Simulation summary

monoclinic SrMg2Ga2N4 [Cm], p-type carriers by HSE06 + spin-orbit coupling -> Seebeck coefficient at 600 K (doping 1e+18 per cm³) 806 μV/K, Seebeck coefficient at 600 K (doping 1e+19 per cm³) 607 μV/K, Seebeck coefficient at 600 K (doping 1e+20 per cm³) 410 μV/K, Seebeck coefficient at 600 K (doping 1e+21 per cm³) 216 μV/K
Co2B [I4/mcm] by r2SCAN+DMFT at 600 K with a fixed double counting, paramagnetic -> paramagnet's gap by DMFT 0.0 eV; vs experiment: band gap 0 eV (a metal, no gap)